rhombohedral perovskite CsGeI3(11-20) covered by monoclinic BaBiO3(111) / r2SCAN+rVV10 with HSE06 band edges / valence-band edge of BaBiO3 above that of CsGeI3: -1.35 eV / conduction-band edge of BaBiO3 above that of CsGeI3: -1.83 eV
Nb2Ni [I4/mcm] / LDA (VWN) / density of states N(E) averaged over approximately E_F ± 0.2 eV: 1.212 states/eV per atom